First-principles data

With r2SCAN+rVV10, we obtain for C26H32N10NiS2 in No. 2 a magnetization M of 0.03 Bohr magnetons per atom.
With r2SCAN, we obtain for RuBi2O6 in No. 12 a magnetization M of 0.00 Bohr magnetons per atom.